Computed values

| crystal | space group | theory | remark | result |
|---|---|---|---|---|
| LiCrHfS4 | Imma, #74 | HSE06 | - | calculated smallest valence-to-conduction band separation at the same k-point 2.16 eV; bandgap calculated with spin–orbit coupling (SOC) 2.12 eV |
| c-BN(001)/VNi2 interface | - | r2SCAN with HSE06 band edges | this method failed its lab check | n-SBH 3.27 eV; p-SBH 2.51 eV |